First-principles data

rMS-RPBEl gives Cd2 Eu1 Sb2 [P-3m1] a magnetic moment per formula unit of 6.97 μB.

r2SCAN predicts that Fe2 Li1 N3 Sr2 [C2/c] has a magnetic moment per formula unit of 0.00 μB.

v2-sregTM gives V12Ga2NiPd [Fm-3] (remark: another spin order may be lower) a magnetic moment per formula unit of 3.19 μB.

PBEsol gives H4 Mn1 N1 S6 Sb3 [R3] (remark: another spin order may be lower) a magnetic moment per formula unit of 5.00 μB.